Calculated properties

According to r2SCAN, manganese carbide (Mn4C) (Pm-3m, No. 221) has a largest site-resolved magnetic moment of 4.33 Bohr magnetons, a μ_0M of 1.00 T, a magnitude of the spin polarisation P at the Fermi energy of 22 % and an energy gain of the FM state over the most stable alternative spin configuration of -228 meV per magnetic atom.
According to r2SCAN, gadolinium cobalt germanide (GdCoGe) (Pnma, No. 62) has a largest site-resolved magnetic moment of 7.06 Bohr magnetons, a μ_0M of 0.00 T and a magnitude of the spin polarisation P at the Fermi energy of 0.0 %.
At the r²SCAN+rVV10 level, the La-Sn compound La3Sn (Pm-3m, No. 221) shows a largest site-resolved magnetic moment of 0.13 Bohr magnetons, a μ_0M of 0.06 T, a magnitude of the spin polarisation P at the Fermi energy of 8 % and an energy gain of the FM state over the most stable alternative spin configuration of 1 meV per magnetic atom.
According to r²SCAN+U, Ni2(PO4)F (C2/m) has a largest site-resolved magnetic moment of 1.73 Bohr magnetons, a μ_0M of 0.00 T and an energy gain of the FM state over the most stable alternative spin configuration of -7 meV per magnetic atom.
At the r2SCAN level, iron cobalt phosphide (FeCoP) (Pnma, No. 62) shows a largest site-resolved magnetic moment of 2.15 Bohr magnetons and a magnitude of the spin polarisation P at the Fermi energy of 42 %.
According to r2SCAN, Ni3Fe3Se5S3 (Cm) has a largest site-resolved magnetic moment of 3.42 Bohr magnetons, a μ_0M of 0.01 T, a magnitude of the spin polarisation P at the Fermi energy of 68 % and an energy gain of the FM state over the most stable alternative spin configuration of -63.9 meV per magnetic atom.
According to r²SCAN+U, SrAcMnFeO6 (P4/nmm) has a largest site-resolved magnetic moment of 3.86 Bohr magnetons, a μ_0M of 0.78 T and an energy gain of the FM state over the most stable alternative spin configuration of 3 meV per magnetic atom.
At the r2SCAN level, NaLiCoS2 (P21/c) shows a largest site-resolved magnetic moment of 2.26 Bohr magnetons, a μ_0M of 0.00 T and an energy gain of the FM state over the most stable alternative spin configuration of -101 meV per magnetic atom.
According to r2SCAN, Ca3PbN (Pm-3m) has a largest site-resolved magnetic moment of 0.20 Bohr magnetons, a μ_0M of 0.05 T, a magnitude of the spin polarisation P at the Fermi energy of 35 % and an energy gain of the FM state over the most stable alternative spin configuration of 10 meV per magnetic atom.
At the r²SCAN+U level, aluminum vanadium oxide (AlV2O4) (I4_1/amd, No. 141) shows a largest site-resolved magnetic moment of 1.82 Bohr magnetons.
At the r2SCAN level, cobalt platinum selenide (CoPt2Se4) (Fd-3m, No. 227) shows a largest site-resolved magnetic moment of 1.71 Bohr magnetons, a μ_0M of 0.00 T, a magnitude of the spin polarisation P at the Fermi energy of 0.0 % and an energy gain of the FM state over the most stable alternative spin configuration of -24 meV per magnetic atom.
According to r2SCAN, K2NbCl6 (P21/c) (remark: the magnetic order is undecided) has a largest site-resolved magnetic moment of 0.63 Bohr magnetons, a μ_0M of 0.05 T and an energy gain of the FM state over the most stable alternative spin configuration of 0.0 meV per magnetic atom.
At the r2SCAN level, strontium nitride (SrN) (C2/m, No. 12) shows a largest site-resolved magnetic moment of 0.25 Bohr magnetons, a μ_0M of 0.00 T and an energy gain of the FM state over the most stable alternative spin configuration of -63 meV per magnetic atom.
According to r2SCAN, the Mg-Co-Ni-Ga compound MgCo2Ni2Ga3 (P4/nmm, No. 129) has a largest site-resolved magnetic moment of 1.04 Bohr magnetons, a μ_0M of 0.00 T, a magnitude of the spin polarisation P at the Fermi energy of 0.0 % and an energy gain of the FM state over the most stable alternative spin configuration of -44 meV per magnetic atom.
At the r²SCAN+rVV10 level, rubidium copper beryllium chloride (Rb2CuBeCl6) (P2_1/m, No. 11) shows a largest site-resolved magnetic moment of 0.58 Bohr magnetons, a μ_0M of 0.00 T and an energy gain of the FM state over the most stable alternative spin configuration of -9 meV per magnetic atom.
At the PBE level, yttrium titanium silicide (YTiSi) (P4/nmm, No. 129) shows a largest site-resolved magnetic moment of 0.26 Bohr magnetons, a μ_0M of 0.03 T, a magnitude of the spin polarisation P at the Fermi energy of 20 % and an energy gain of the FM state over the most stable alternative spin configuration of 4 meV per magnetic atom.
According to r2SCAN, the Hf-Ta-Ga compound Hf5TaGa4 (P4/m, No. 83) has a largest site-resolved magnetic moment of 0.10 Bohr magnetons, a μ_0M of 0.03 T, a magnitude of the spin polarisation P at the Fermi energy of 5 % and an energy gain of the FM state over the most stable alternative spin configuration of 1.6 meV per magnetic atom.
At the r²SCAN+U level, manganese scandium tantalum oxide (Mn2ScTaO6) (R3, No. 146) shows a largest site-resolved magnetic moment of 4.19 Bohr magnetons, a μ_0M of 0.00 T and an energy gain of the FM state over the most stable alternative spin configuration of -24 meV per magnetic atom.
At the r2SCAN level, lithium iron nitride (Li8Fe3N6) (Cc, No. 9) shows a largest site-resolved magnetic moment of 2.89 Bohr magnetons, a μ_0M of 0.07 T, a magnitude of the spin polarisation P at the Fermi energy of 49 % and an energy gain of the FM state over the most stable alternative spin configuration of -516.1 meV per magnetic atom.
According to r²SCAN+rVV10, the Y-Mn-Zn-Al compound Y3Mn4ZnAl (C2/m, No. 12) has a largest site-resolved magnetic moment of 3.85 Bohr magnetons, a μ_0M of 0.44 T, a magnitude of the spin polarisation P at the Fermi energy of 3 % and an energy gain of the FM state over the most stable alternative spin configuration of -106.5 meV per magnetic atom.
According to r2SCAN, EuPdH2 (P4/mmm) has a largest site-resolved magnetic moment of 6.72 Bohr magnetons, a μ_0M of 1.58 T, a magnitude of the spin polarisation P at the Fermi energy of 48 % and an energy gain of the FM state over the most stable alternative spin configuration of 5 meV per magnetic atom.
At the r²SCAN+rVV10 level, Co2Cs2Te2Cl (I4/mmm, No. 139) (remark: the magnetic order is undecided) shows a largest site-resolved magnetic moment of 2.09 Bohr magnetons, a μ_0M of 0.26 T, a magnitude of the spin polarisation P at the Fermi energy of 4 % and an energy gain of the FM state over the most stable alternative spin configuration of 0.0 meV per magnetic atom.
At the r²SCAN+U level, BaCaCo2O5 (P4mm) shows a largest site-resolved magnetic moment of 2.75 Bohr magnetons, a μ_0M of 0.12 T, a magnitude of the spin polarisation P at the Fermi energy of 63 % and an energy gain of the FM state over the most stable alternative spin configuration of -59 meV per magnetic atom.
At the r2SCAN level, iron zinc carbide (Fe8Zn2C) (Cmmm, No. 65) shows a largest site-resolved magnetic moment of 2.84 Bohr magnetons, a μ_0M of 1.81 T, a magnitude of the spin polarisation P at the Fermi energy of 29 % and an energy gain of the FM state over the most stable alternative spin configuration of 26.3 meV per magnetic atom.
At the PBE level, tantalum vanadium oxide (Ta7V2O9) (P2/m, No. 10) shows a largest site-resolved magnetic moment of 0.84 Bohr magnetons, a μ_0M of 0.00 T, a magnitude of the spin polarisation P at the Fermi energy of 0.0 % and an energy gain of the FM state over the most stable alternative spin configuration of -7 meV per magnetic atom.
According to r²SCAN+U, lithium iron chromium oxide (LiFe2Cr3O8) (R3m, No. 160) has a largest site-resolved magnetic moment of 3.91 Bohr magnetons, a μ_0M of 0.00 T and an energy gain of the FM state over the most stable alternative spin configuration of -108 meV per magnetic atom. As measured, Li0.5FeCr1.5O4 (alloy, spinel) has a saturation moment per atom of 0.0786 μB.
At the PBE level, lanthanum cobalt hydride (La2CoH2) (I4/mmm, No. 139) shows a largest site-resolved magnetic moment of 0.90 Bohr magnetons, a μ_0M of 0.00 T, a magnitude of the spin polarisation P at the Fermi energy of 0.0 % and an energy gain of the FM state over the most stable alternative spin configuration of -4 meV per magnetic atom.
According to r²SCAN+D4, Cu3Si2Te2O13 (P2/m, No. 10) (remark: the magnetic order is undecided) has a largest site-resolved magnetic moment of 0.69 Bohr magnetons, a μ_0M of 0.00 T and an energy gain of the FM state over the most stable alternative spin configuration of -10 meV per magnetic atom.
At the r²SCAN+rVV10 level, MoOCl3 (P4_2nm, No. 102) (remark: the magnetic order is undecided) shows a largest site-resolved magnetic moment of 0.37 Bohr magnetons, a μ_0M of 0.00 T and an energy gain of the FM state over the most stable alternative spin configuration of 0.0 meV per magnetic atom.
At the r²SCAN+rVV10 level, sodium titanium vanadium oxide (NaTi2VO6) (P2_1/m, No. 11) shows a largest site-resolved magnetic moment of 1.41 Bohr magnetons, a μ_0M of 0.00 T and an energy gain of the FM state over the most stable alternative spin configuration of -3.5 meV per magnetic atom.
At the r2SCAN level, CsVS2O8 (P-3, No. 147) shows a largest site-resolved magnetic moment of 1.56 Bohr magnetons, a μ_0M of 0.13 T and an energy gain of the FM state over the most stable alternative spin configuration of 0.0 meV per magnetic atom.
According to r2SCAN, sodium nickel oxide (Na3NiO4) (Pmn2_1, No. 31) has a largest site-resolved magnetic moment of 0.50 Bohr magnetons, a μ_0M of 0.00 T and an energy gain of the FM state over the most stable alternative spin configuration of -5 meV per magnetic atom.